{"formula": "ScHfB4", "sg": "Immm", "xc": "DFT (r2SCAN)", "principal EFG component V_zz at the Sc site [×10²¹ V/m²]": 1.60, "quadrupole asymmetry parameter for scandium": 0.12, "absolute value of the nuclear quadrupole coupling constant of scandium [MHz]": 8.53, "highest-frequency Sc NQR line [MHz]": 1.83, "principal EFG component V_zz at the Hf site [×10²¹ V/m²]": 8.66, "quadrupole asymmetry parameter for hafnium": 0.27}
{"formula": "C12H12Cl2N2Pt", "sg": "C2/c", "xc": "r²SCAN+rVV10", "principal EFG component V_zz at the N site [×10²¹ V/m²]": -2.95, "quadrupole asymmetry parameter for nitrogen": 0.30, "absolute value of the nuclear quadrupole coupling constant of nitrogen [MHz]": 1.46, "highest-frequency N NQR line [MHz]": 1.20, "principal EFG component V_zz at the Cl site [×10²¹ V/m²]": 20.0, "quadrupole asymmetry parameter for chlorine": 0.14}
{"formula": "Sr2Ir3AgGe4", "sg": "P-4m2", "xc": "DFT (r2SCAN)", "principal EFG component V_zz at the Sr site [×10²¹ V/m²]": 2.46, "quadrupole asymmetry parameter for strontium": 0.84, "absolute value of the nuclear quadrupole coupling constant of strontium [MHz]": 18.2, "highest-frequency Sr NQR line [MHz]": 2.85, "principal EFG component V_zz at the Ag site [×10²¹ V/m²]": 9.53, "quadrupole asymmetry parameter for silver": 0.00}
{"formula": "Au3In2Sn2", "sg": "C2/m", "xc": "DFT (r2SCAN)", "principal EFG component V_zz at the In site [×10²¹ V/m²]": 6.57, "quadrupole asymmetry parameter for indium": 0.34, "absolute value of the nuclear quadrupole coupling constant of indium [MHz]": 123, "highest-frequency In NQR line [MHz]": 20.3, "principal EFG component V_zz at the Sn site [×10²¹ V/m²]": -12.9, "quadrupole asymmetry parameter for tin": 0.79}
{"formula": "YIn2GeTe4", "sg": "P2/m", "xc": "r²SCAN+rVV10", "principal EFG component V_zz at the Y site [×10²¹ V/m²]": -0.69, "quadrupole asymmetry parameter for yttrium": 0.22, "principal EFG component V_zz at the Ge site [×10²¹ V/m²]": 2.78, "quadrupole asymmetry parameter for germanium": 0.47, "absolute value of the nuclear quadrupole coupling constant of germanium [MHz]": 13.2, "highest-frequency Ge NQR line [MHz]": 2.15}
{"formula": "CoPt5P", "sg": "P4/mmm", "xc": "DFT (r2SCAN)", "principal EFG component V_zz at the Co site [×10²¹ V/m²]": 1.60, "quadrupole asymmetry parameter for cobalt": 0.03, "absolute value of the nuclear quadrupole coupling constant of cobalt [MHz]": 16.3, "highest-frequency Co NQR line [MHz]": 3.48, "principal EFG component V_zz at the P site [×10²¹ V/m²]": 1.40, "quadrupole asymmetry parameter for phosphorus": 0.00}
{"formula": "ScPdSn", "sg": "P-62c", "xc": "DFT (r2SCAN)", "principal EFG component V_zz at the Sc site [×10²¹ V/m²]": -1.69, "quadrupole asymmetry parameter for scandium": 0.45, "absolute value of the nuclear quadrupole coupling constant of scandium [MHz]": 9.00, "highest-frequency Sc NQR line [MHz]": 1.89, "principal EFG component V_zz at the Sn site [×10²¹ V/m²]": -10.9, "quadrupole asymmetry parameter for tin": 0.82}
{"formula": "YAl2N3", "sg": "Cmc21", "xc": "DFT (r2SCAN)", "principal EFG component V_zz at the Y site [×10²¹ V/m²]": 4.94, "quadrupole asymmetry parameter for yttrium": 0.67, "principal EFG component V_zz at the Al site [×10²¹ V/m²]": 0.79, "quadrupole asymmetry parameter for aluminum": 0.82, "absolute value of the nuclear quadrupole coupling constant of aluminum [MHz]": 2.79, "highest-frequency Al NQR line [MHz]": 0.761}
{"formula": "YIn4Cl7", "sg": "C2/m", "xc": "r²SCAN+rVV10", "principal EFG component V_zz at the Y site [×10²¹ V/m²]": 5.06, "quadrupole asymmetry parameter for yttrium": 0.79}
{"formula": "Ba2H3Br", "sg": "P-3m1", "xc": "DFT (r2SCAN)", "principal EFG component V_zz at the Ba site [×10²¹ V/m²]": 7.30, "quadrupole asymmetry parameter for barium": 0.00, "absolute value of the nuclear quadrupole coupling constant of barium [MHz]": 41.6, "highest-frequency Ba NQR line [MHz]": 20.8, "principal EFG component V_zz at the Br site [×10²¹ V/m²]": 0.79, "quadrupole asymmetry parameter for bromine": 0.00}
{"formula": "TiCoZn", "sg": "Cmcm", "xc": "DFT (r2SCAN)", "principal EFG component V_zz at the Ti site [×10²¹ V/m²]": 2.49, "quadrupole asymmetry parameter for titanium": 0.37, "absolute value of the nuclear quadrupole coupling constant of titanium [MHz]": 14.9, "highest-frequency Ti NQR line [MHz]": 3.14, "principal EFG component V_zz at the Co site [×10²¹ V/m²]": -0.63, "quadrupole asymmetry parameter for cobalt": 0.05}
{"formula": "Ti2MoSn", "sg": "P4/mmm", "xc": "DFT (r2SCAN)", "principal EFG component V_zz at the Ti site [×10²¹ V/m²]": -1.25, "quadrupole asymmetry parameter for titanium": 0.00, "absolute value of the nuclear quadrupole coupling constant of titanium [MHz]": 7.48, "highest-frequency Ti NQR line [MHz]": 1.60, "principal EFG component V_zz at the Mo site [×10²¹ V/m²]": 9.63, "quadrupole asymmetry parameter for molybdenum": 0.00}
{"formula": "VO(SO4)·3H2O", "sg": "P2_1/c", "xc": "r²SCAN+U+rVV10", "principal EFG component V_zz at the V site [×10²¹ V/m²]": 1.63, "quadrupole asymmetry parameter for vanadium": 0.05, "absolute value of the nuclear quadrupole coupling constant of vanadium [MHz]": 2.05, "highest-frequency V NQR line [MHz]": 0.440, "principal EFG component V_zz at the S site [×10²¹ V/m²]": 1.50, "quadrupole asymmetry parameter for sulfur": 0.69}
{"formula": "Ba3CaAu4", "sg": "P4/mmm", "xc": "DFT (r2SCAN)", "principal EFG component V_zz at the Ca site [×10²¹ V/m²]": 3.08, "quadrupole asymmetry parameter for calcium": 0.00, "absolute value of the nuclear quadrupole coupling constant of calcium [MHz]": 3.04, "highest-frequency Ca NQR line [MHz]": 0.651}
{"formula": "ScFeNiGe2", "sg": "I-4m2", "xc": "DFT (r2SCAN)", "principal EFG component V_zz at the Sc site [×10²¹ V/m²]": -0.58, "quadrupole asymmetry parameter for scandium": 0.31, "absolute value of the nuclear quadrupole coupling constant of scandium [MHz]": 3.08, "highest-frequency Sc NQR line [MHz]": 0.653, "principal EFG component V_zz at the Fe site [×10²¹ V/m²]": -2.94, "quadrupole asymmetry parameter for iron": 0.19}
{"formula": "Tl2Cu3RuF12", "sg": "C2/m", "xc": "r²SCAN+U", "principal EFG component V_zz at the Tl site [×10²¹ V/m²]": 3.39, "quadrupole asymmetry parameter for thallium": 0.29, "principal EFG component V_zz at the Ru site [×10²¹ V/m²]": 21.3, "quadrupole asymmetry parameter for ruthenium": 0.94, "absolute value of the nuclear quadrupole coupling constant of ruthenium [MHz]": 237, "highest-frequency Ru NQR line [MHz]": 63.2}
{"formula": "Ag5TeO5", "sg": "C2/m", "xc": "DFT (r2SCAN)", "principal EFG component V_zz at the Te site [×10²¹ V/m²]": 19.7, "quadrupole asymmetry parameter for tellurium": 0.14}
{"formula": "RbYHgBr6", "sg": "P-31c", "xc": "r²SCAN+rVV10", "principal EFG component V_zz at the Rb site [×10²¹ V/m²]": -0.60, "quadrupole asymmetry parameter for rubidium": 0.00, "absolute value of the nuclear quadrupole coupling constant of rubidium [MHz]": 1.93, "highest-frequency Rb NQR line [MHz]": 0.964, "principal EFG component V_zz at the Y site [×10²¹ V/m²]": -0.76, "quadrupole asymmetry parameter for yttrium": 0.00}
{"formula": "Zn2PN3", "sg": "Cmc2_1", "xc": "DFT (r2SCAN)", "principal EFG component V_zz at the Zn site [×10²¹ V/m²]": 4.75, "quadrupole asymmetry parameter for zinc": 0.37, "absolute value of the nuclear quadrupole coupling constant of zinc [MHz]": 14.0, "highest-frequency Zn NQR line [MHz]": 4.09, "principal EFG component V_zz at the P site [×10²¹ V/m²]": -4.79, "quadrupole asymmetry parameter for phosphorus": 0.66}
{"formula": "GdLu3S6", "sg": "P2_1/m", "xc": "DFT (r2SCAN)", "principal EFG component V_zz at the Gd site [×10²¹ V/m²]": -3.18, "quadrupole asymmetry parameter for gadolinium": 0.86, "absolute value of the nuclear quadrupole coupling constant of gadolinium [MHz]": 97.7, "highest-frequency Gd NQR line [MHz]": 54.5}
{"formula": "CsRbSiSeS2", "sg": "C2/m", "xc": "r²SCAN+rVV10", "principal EFG component V_zz at the Cs site [×10²¹ V/m²]": 5.31, "quadrupole asymmetry parameter for cesium": 0.91, "absolute value of the nuclear quadrupole coupling constant of cesium [MHz]": 0.440, "highest-frequency Cs NQR line [MHz]": 0.086, "principal EFG component V_zz at the Rb site [×10²¹ V/m²]": 2.97, "quadrupole asymmetry parameter for rubidium": 0.63}
{"formula": "Ba2Pd3ZnGe4", "sg": "P-4m2", "xc": "DFT (r2SCAN)", "principal EFG component V_zz at the Ba site [×10²¹ V/m²]": 3.20, "quadrupole asymmetry parameter for barium": 0.66, "absolute value of the nuclear quadrupole coupling constant of barium [MHz]": 18.3, "highest-frequency Ba NQR line [MHz]": 9.76, "principal EFG component V_zz at the Zn site [×10²¹ V/m²]": -0.23, "quadrupole asymmetry parameter for zinc": 0.00}
{"formula": "C11H9BrN2O2", "sg": "P-1", "xc": "r²SCAN+rVV10", "principal EFG component V_zz at the Br site [×10²¹ V/m²]": 72.3, "quadrupole asymmetry parameter for bromine": 0.08, "absolute value of the nuclear quadrupole coupling constant of bromine [MHz]": 540, "highest-frequency Br NQR line [MHz]": 270}
{"formula": "Ag3SbI2F6", "sg": "C2/m", "xc": "DFT (r2SCAN)", "principal EFG component V_zz at the Sb site [×10²¹ V/m²]": 1.76, "quadrupole asymmetry parameter for antimony": 0.08, "absolute value of the nuclear quadrupole coupling constant of antimony [MHz]": 23.1, "highest-frequency Sb NQR line [MHz]": 6.93, "principal EFG component V_zz at the I site [×10²¹ V/m²]": 20.9, "quadrupole asymmetry parameter for iodine": 0.57}
{"formula": "Li2BaGeSe3S", "sg": "Cm", "xc": "r²SCAN+rVV10", "principal EFG component V_zz at the Li site [×10²¹ V/m²]": 0.166, "quadrupole asymmetry parameter for lithium": 0.13, "absolute value of the nuclear quadrupole coupling constant of lithium [MHz]": 0.161, "highest-frequency Li NQR line [MHz]": 0.081, "principal EFG component V_zz at the Ba site [×10²¹ V/m²]": -2.32, "quadrupole asymmetry parameter for barium": 0.34}
{"formula": "Cs2ZnSiO4", "sg": "Cmc2_1", "xc": "DFT (r2SCAN)", "principal EFG component V_zz at the Zn site [×10²¹ V/m²]": 7.67, "quadrupole asymmetry parameter for zinc": 0.01, "absolute value of the nuclear quadrupole coupling constant of zinc [MHz]": 22.6, "highest-frequency Zn NQR line [MHz]": 6.79, "principal EFG component V_zz at the Si site [×10²¹ V/m²]": 0.88, "quadrupole asymmetry parameter for silicon": 0.54}
{"formula": "Ag2In", "sg": "C2/c", "xc": "DFT (r2SCAN)", "principal EFG component V_zz at the Ag site [×10²¹ V/m²]": 1.18, "quadrupole asymmetry parameter for silver": 0.64, "principal EFG component V_zz at the In site [×10²¹ V/m²]": 2.71, "quadrupole asymmetry parameter for indium": 0.35, "absolute value of the nuclear quadrupole coupling constant of indium [MHz]": 50.6, "highest-frequency In NQR line [MHz]": 8.35}
{"formula": "TiNbC", "sg": "P3m1", "xc": "DFT (r2SCAN)", "principal EFG component V_zz at the Ti site [×10²¹ V/m²]": -0.97, "quadrupole asymmetry parameter for titanium": 0.00, "absolute value of the nuclear quadrupole coupling constant of titanium [MHz]": 5.82, "highest-frequency Ti NQR line [MHz]": 1.25, "principal EFG component V_zz at the Nb site [×10²¹ V/m²]": 2.16, "quadrupole asymmetry parameter for niobium": 0.00}
{"formula": "Ag2MgInS4", "sg": "I-4", "xc": "DFT (r2SCAN)", "principal EFG component V_zz at the Mg site [×10²¹ V/m²]": 0.02, "principal EFG component V_zz at the In site [×10²¹ V/m²]": 0.06, "quadrupole asymmetry parameter for indium": 0.00, "absolute value of the nuclear quadrupole coupling constant of indium [MHz]": 1.04, "highest-frequency In NQR line [MHz]": 0.174, "principal EFG component V_zz at the S site [×10²¹ V/m²]": 5.59}
{"formula": "Ni2SiP", "sg": "Pmmn", "xc": "DFT (r2SCAN)", "principal EFG component V_zz at the P site [×10²¹ V/m²]": 1.75, "quadrupole asymmetry parameter for phosphorus": 0.75}
{"formula": "Ca2GaGe", "sg": "P21/m", "xc": "DFT (r2SCAN)", "principal EFG component V_zz at the Ga site [×10²¹ V/m²]": 2.59, "quadrupole asymmetry parameter for gallium": 0.43, "absolute value of the nuclear quadrupole coupling constant of gallium [MHz]": 10.7, "highest-frequency Ga NQR line [MHz]": 5.51, "principal EFG component V_zz at the Ge site [×10²¹ V/m²]": 1.82, "quadrupole asymmetry parameter for germanium": 0.02}
{"formula": "K2Pb2SeS2", "sg": "C2/m", "xc": "r²SCAN+rVV10", "principal EFG component V_zz at the Se site [×10²¹ V/m²]": 20.0, "quadrupole asymmetry parameter for selenium": 0.33, "principal EFG component V_zz at the S site [×10²¹ V/m²]": 3.64, "quadrupole asymmetry parameter for sulfur": 0.02, "absolute value of the nuclear quadrupole coupling constant of sulfur [MHz]": 6.11, "highest-frequency S NQR line [MHz]": 3.05}